Computed values

| formula | space group | functional | width of the hyperbolic range of photon energy [eV] | chroma C* | lightness L* | redness a* | yellowness b* | least plasma energy over polarisations [eV] |
|---|---|---|---|---|---|---|---|---|
| α2-Ti₃Ga | - | r2SCAN meta-GGA | 0.00 | 3 | 79 | 0.00 | 3 | 1.95 |
| Y3C2 | P-3m1 | r2SCAN meta-GGA | 0.14 | 3 | 69 | 2 | 2 | 1.05 |
| alpha2-Ti₃Al | - | r2SCAN meta-GGA | 0.00 | 2 | 79 | 1 | -1 | 1.65 |
| Bi₃MgO₆ (bismuth magnesium oxide) | R3̄, #148 | r2SCAN meta-GGA | 0.00 | 6 | 45 | 3 | -5 | 0.33 |